| Compound | Symmetry | Functional | Mean atomic volume [Å3/atom] |
|---|---|---|---|
| ordered Hf0.25Zr0.5Ti0.25Te2 | P2/m, No. 10 | r²SCAN+D3(BJ) | 30 |
| Mn3Al5 | Cmmm, No. 65 | r²SCAN | 14 |